formula  space group  case  functional  shear modulus G [GPa]  Young modulus [GPa]
Sc2Ir5Pt  P4/mmm  -  r2SCAN  126  326
Pb5Br4F6  I4/mmm  -  r2SCAN  18  47
TlSn2SbO8  Immm  -  r²SCAN+rVV10  62  168
V4Co2Ni3Si3  Amm2  -  r2SCAN  139  340
MgNiO3  R-3  no spin  r2SCAN  102  258
Gd2B3  Cmcm  -  r2SCAN  76  176
NaNO2  C2/c  -  r2SCAN  12.4  33
Sn9P8S  I4/mmm  -  PBEsol  41  105
VMoP2  P63/mmc  -  r2SCAN  138  338
TaFeP  Pnma  -  PBE  144  366
Gd2MgPd2  P4/mbm  -  r2SCAN  26  70
Co3TeO6  C2/c  -  r²SCAN+U  56  147